Compound, Symmetry, Functional, Result
MgTi8S16, P-3m1, r²SCAN+rVV10, zz component of the Mg electric-field-gradient tensor in its principal axis system -0.62 ×10²¹ V/m²; Mg quadrupolar asymmetry parameter η_Q 0.00; magnitude of C_Q(Mg) 3.00 MHz; maximum magnesium nuclear quadrupole resonance (NQR) frequency 0.899 MHz
Sr2Ir4Sn3Sb, P-4m2, DFT (r2SCAN), zz component of the Sr electric-field-gradient tensor in its principal axis system 1.68 ×10²¹ V/m²; Sr quadrupolar asymmetry parameter η_Q 0.43; magnitude of C_Q(Sr) 12.4 MHz; maximum strontium nuclear quadrupole resonance (NQR) frequency 2.04 MHz; zz component of the Sb electric-field-gradient tensor in its principal axis system -11.5 ×10²¹ V/m²; Sb quadrupolar asymmetry parameter η_Q 0.00
InOF, P41212, DFT (r2SCAN), zz component of the In electric-field-gradient tensor in its principal axis system 20.5 ×10²¹ V/m²; In quadrupolar asymmetry parameter η_Q 0.89; magnitude of C_Q(In) 382 MHz; maximum indium nuclear quadrupole resonance (NQR) frequency 59.4 MHz; zz component of the O electric-field-gradient tensor in its principal axis system -10.0 ×10²¹ V/m²; O quadrupolar asymmetry parameter η_Q 0.01
Li2LaCeS4, P2/m, DFT (r2SCAN), zz component of the La electric-field-gradient tensor in its principal axis system 4.27 ×10²¹ V/m²; La quadrupolar asymmetry parameter η_Q 0.08; magnitude of C_Q(La) 21.3 MHz; maximum lanthanum nuclear quadrupole resonance (NQR) frequency 4.55 MHz
Ba2Zr6PCl17, I4/m, r²SCAN+rVV10, zz component of the Ba electric-field-gradient tensor in its principal axis system -5.68 ×10²¹ V/m²; Ba quadrupolar asymmetry parameter η_Q 0.00; magnitude of C_Q(Ba) 32.4 MHz; maximum barium nuclear quadrupole resonance (NQR) frequency 16.2 MHz; zz component of the P electric-field-gradient tensor in its principal axis system 0.31 ×10²¹ V/m²; P quadrupolar asymmetry parameter η_Q 0.00
BaPt5Sn3, Cmcm, DFT (r2SCAN), zz component of the Ba electric-field-gradient tensor in its principal axis system -2.23 ×10²¹ V/m²; Ba quadrupolar asymmetry parameter η_Q 0.89; magnitude of C_Q(Ba) 12.7 MHz; maximum barium nuclear quadrupole resonance (NQR) frequency 7.15 MHz
EuFe2Al8, Pbam, DFT (r2SCAN), zz component of the Eu electric-field-gradient tensor in its principal axis system -8.23 ×10²¹ V/m²; Eu quadrupolar asymmetry parameter η_Q 0.42; magnitude of C_Q(Eu) 180 MHz; maximum europium nuclear quadrupole resonance (NQR) frequency 52.2 MHz
Yb2HfH8, Imm2, DFT (r2SCAN), zz component of the Hf electric-field-gradient tensor in its principal axis system 23.5 ×10²¹ V/m²; Hf quadrupolar asymmetry parameter η_Q 0.16; magnitude of C_Q(Hf) 1911 MHz; maximum hafnium nuclear quadrupole resonance (NQR) frequency 408 MHz
La8CuAg2, C2/m, DFT (r2SCAN), zz component of the Cu electric-field-gradient tensor in its principal axis system -0.59 ×10²¹ V/m²; Cu quadrupolar asymmetry parameter η_Q 0.31; magnitude of C_Q(Cu) 3.13 MHz; maximum copper nuclear quadrupole resonance (NQR) frequency 1.59 MHz; zz component of the Ag electric-field-gradient tensor in its principal axis system 8.87 ×10²¹ V/m²; Ag quadrupolar asymmetry parameter η_Q 0.39
Ba2MnUO6, Fm-3m, r²SCAN+U, zz component of the Ba electric-field-gradient tensor in its principal axis system 0.00 ×10²¹ V/m²; zz component of the Mn electric-field-gradient tensor in its principal axis system 0.00 ×10²¹ V/m²; zz component of the U electric-field-gradient tensor in its principal axis system 0.00 ×10²¹ V/m²; zz component of the O electric-field-gradient tensor in its principal axis system 1.63 ×10²¹ V/m²; O quadrupolar asymmetry parameter η_Q 0.00; magnitude of C_Q(O) 1.01 MHz
BaPdTeO6, P312, DFT (r2SCAN), zz component of the O electric-field-gradient tensor in its principal axis system -12.5 ×10²¹ V/m²; O quadrupolar asymmetry parameter η_Q 0.67; magnitude of C_Q(O) 7.75 MHz; maximum oxygen nuclear quadrupole resonance (NQR) frequency 2.17 MHz
Ca3Be2TiSi2As6O20, P-3c1, DFT (r2SCAN), zz component of the Si electric-field-gradient tensor in its principal axis system -2.99 ×10²¹ V/m²; Si quadrupolar asymmetry parameter η_Q 0.00; zz component of the As electric-field-gradient tensor in its principal axis system -28.1 ×10²¹ V/m²; As quadrupolar asymmetry parameter η_Q 0.48; magnitude of C_Q(As) 212 MHz; maximum arsenic nuclear quadrupole resonance (NQR) frequency 110 MHz
Mg2Hg2RuO6, C2/m, DFT (r2SCAN), zz component of the Mg electric-field-gradient tensor in its principal axis system 1.09 ×10²¹ V/m²; Mg quadrupolar asymmetry parameter η_Q 0.47; magnitude of C_Q(Mg) 5.24 MHz; maximum magnesium nuclear quadrupole resonance (NQR) frequency 1.51 MHz; zz component of the Ru electric-field-gradient tensor in its principal axis system -3.61 ×10²¹ V/m²; Ru quadrupolar asymmetry parameter η_Q 0.32
C18H28N2O9, C2, r²SCAN+rVV10, zz component of the N electric-field-gradient tensor in its principal axis system 2.37 ×10²¹ V/m²; N quadrupolar asymmetry parameter η_Q 0.21; magnitude of C_Q(N) 1.17 MHz; maximum nitrogen nuclear quadrupole resonance (NQR) frequency 0.939 MHz
Cs2ZnOs(CN)6, Fm-3m, DFT (r2SCAN), zz component of the Cs electric-field-gradient tensor in its principal axis system 0.00 ×10²¹ V/m²; zz component of the Zn electric-field-gradient tensor in its principal axis system 0.00 ×10²¹ V/m²; zz component of the Os electric-field-gradient tensor in its principal axis system 0.00 ×10²¹ V/m²; zz component of the C electric-field-gradient tensor in its principal axis system -5.90 ×10²¹ V/m²; C quadrupolar asymmetry parameter η_Q 0.00; zz component of the N electric-field-gradient tensor in its principal axis system -5.67 ×10²¹ V/m²
LaUZn2Sb2O2, P4mm, DFT (r2SCAN), zz component of the La electric-field-gradient tensor in its principal axis system 9.75 ×10²¹ V/m²; La quadrupolar asymmetry parameter η_Q 0.25; magnitude of C_Q(La) 48.6 MHz; maximum lanthanum nuclear quadrupole resonance (NQR) frequency 10.3 MHz; zz component of the Zn electric-field-gradient tensor in its principal axis system -1.16 ×10²¹ V/m²; Zn quadrupolar asymmetry parameter η_Q 0.67
Sr4IrGa, C2/c, DFT (r2SCAN), zz component of the Ga electric-field-gradient tensor in its principal axis system 4.04 ×10²¹ V/m²; Ga quadrupolar asymmetry parameter η_Q 0.34; magnitude of C_Q(Ga) 16.7 MHz; maximum gallium nuclear quadrupole resonance (NQR) frequency 8.51 MHz
Y4GePS2, P2/m, DFT (r2SCAN), zz component of the Ge electric-field-gradient tensor in its principal axis system 0.62 ×10²¹ V/m²; Ge quadrupolar asymmetry parameter η_Q 0.14; magnitude of C_Q(Ge) 2.94 MHz; maximum germanium nuclear quadrupole resonance (NQR) frequency 0.489 MHz; zz component of the P electric-field-gradient tensor in its principal axis system 0.87 ×10²¹ V/m²; P quadrupolar asymmetry parameter η_Q 0.55
NdHO, P4/nmm, DFT (r2SCAN), zz component of the O electric-field-gradient tensor in its principal axis system -0.61 ×10²¹ V/m²; O quadrupolar asymmetry parameter η_Q 0.43; magnitude of C_Q(O) 0.375 MHz; maximum oxygen nuclear quadrupole resonance (NQR) frequency 0.109 MHz; zz component of the H electric-field-gradient tensor in its principal axis system -0.093 ×10²¹ V/m²; H quadrupolar asymmetry parameter η_Q 0.32
TlAcSn2Cl8, P-1, r²SCAN+rVV10, zz component of the Tl electric-field-gradient tensor in its principal axis system -8.99 ×10²¹ V/m²; Tl quadrupolar asymmetry parameter η_Q 0.33; zz component of the Ac electric-field-gradient tensor in its principal axis system -26.6 ×10²¹ V/m²; Ac quadrupolar asymmetry parameter η_Q 0.81; zz component of the Sn electric-field-gradient tensor in its principal axis system -16.1 ×10²¹ V/m²; Sn quadrupolar asymmetry parameter η_Q 0.07
Rb2K2Hg2O, C2/m, DFT (r2SCAN), zz component of the Rb electric-field-gradient tensor in its principal axis system 9.11 ×10²¹ V/m²; Rb quadrupolar asymmetry parameter η_Q 0.52; magnitude of C_Q(Rb) 29.4 MHz; maximum rubidium nuclear quadrupole resonance (NQR) frequency 15.3 MHz; zz component of the K electric-field-gradient tensor in its principal axis system -5.43 ×10²¹ V/m²; K quadrupolar asymmetry parameter η_Q 0.28
LiAc6Si2S14, P3, r²SCAN+rVV10, zz component of the Li electric-field-gradient tensor in its principal axis system -0.02 ×10²¹ V/m²
CaNi2GeP, I4mm, DFT (r2SCAN), zz component of the P electric-field-gradient tensor in its principal axis system 5.16 ×10²¹ V/m²; P quadrupolar asymmetry parameter η_Q 0.00
Sc2HfGa, P4/mmm, DFT (r2SCAN), zz component of the Sc electric-field-gradient tensor in its principal axis system -0.89 ×10²¹ V/m²; Sc quadrupolar asymmetry parameter η_Q 0.00; magnitude of C_Q(Sc) 4.76 MHz; maximum scandium nuclear quadrupole resonance (NQR) frequency 1.02 MHz; zz component of the Hf electric-field-gradient tensor in its principal axis system 11.4 ×10²¹ V/m²; Hf quadrupolar asymmetry parameter η_Q 0.00
ZrAu2, P6/mmm, DFT (r2SCAN), zz component of the Zr electric-field-gradient tensor in its principal axis system 4.05 ×10²¹ V/m²; Zr quadrupolar asymmetry parameter η_Q 0.00; magnitude of C_Q(Zr) 17.2 MHz; maximum zirconium nuclear quadrupole resonance (NQR) frequency 5.17 MHz
La2AgAlS5, Cmc21, DFT (r2SCAN), zz component of the Ag electric-field-gradient tensor in its principal axis system 2.28 ×10²¹ V/m²; Ag quadrupolar asymmetry parameter η_Q 0.62; zz component of the Al electric-field-gradient tensor in its principal axis system 0.47 ×10²¹ V/m²; Al quadrupolar asymmetry parameter η_Q 0.17; magnitude of C_Q(Al) 1.66 MHz; maximum aluminum nuclear quadrupole resonance (NQR) frequency 0.494 MHz
freieslebenite (AgPbSbS3), -, DFT (r2SCAN), zz component of the Ag electric-field-gradient tensor in its principal axis system -9.74 ×10²¹ V/m²; Ag quadrupolar asymmetry parameter η_Q 0.66; zz component of the Pb electric-field-gradient tensor in its principal axis system -10.1 ×10²¹ V/m²; Pb quadrupolar asymmetry parameter η_Q 0.84; zz component of the Sb electric-field-gradient tensor in its principal axis system -25.7 ×10²¹ V/m²; Sb quadrupolar asymmetry parameter η_Q 0.31
LiEu2(CN2)Br3, Fd-3m, DFT (r2SCAN), zz component of the Li electric-field-gradient tensor in its principal axis system 0.00 ×10²¹ V/m²; zz component of the Eu electric-field-gradient tensor in its principal axis system -12.2 ×10²¹ V/m²; Eu quadrupolar asymmetry parameter η_Q 0.00; magnitude of C_Q(Eu) 266 MHz; maximum europium nuclear quadrupole resonance (NQR) frequency 79.8 MHz; zz component of the C electric-field-gradient tensor in its principal axis system -4.16 ×10²¹ V/m²
Y4GeSeS2, P2/m, DFT (r2SCAN), zz component of the Ge electric-field-gradient tensor in its principal axis system -0.50 ×10²¹ V/m²; Ge quadrupolar asymmetry parameter η_Q 0.95; magnitude of C_Q(Ge) 2.35 MHz; maximum germanium nuclear quadrupole resonance (NQR) frequency 0.362 MHz; zz component of the Se electric-field-gradient tensor in its principal axis system -2.67 ×10²¹ V/m²; Se quadrupolar asymmetry parameter η_Q 0.92
Ca3Te2, R-3m, r²SCAN+rVV10, zz component of the Te electric-field-gradient tensor in its principal axis system 3.49 ×10²¹ V/m²; Te quadrupolar asymmetry parameter η_Q 0.00
LuCoC, P42/mmc, DFT (r2SCAN), zz component of the Lu electric-field-gradient tensor in its principal axis system -7.11 ×10²¹ V/m²; Lu quadrupolar asymmetry parameter η_Q 0.05; magnitude of C_Q(Lu) 600 MHz; maximum lutetium nuclear quadrupole resonance (NQR) frequency 129 MHz; zz component of the Co electric-field-gradient tensor in its principal axis system -11.8 ×10²¹ V/m²; Co quadrupolar asymmetry parameter η_Q 0.13
Na3Tl3AgCl8, C2/m, r²SCAN+rVV10, zz component of the Ag electric-field-gradient tensor in its principal axis system 14.3 ×10²¹ V/m²; Ag quadrupolar asymmetry parameter η_Q 0.06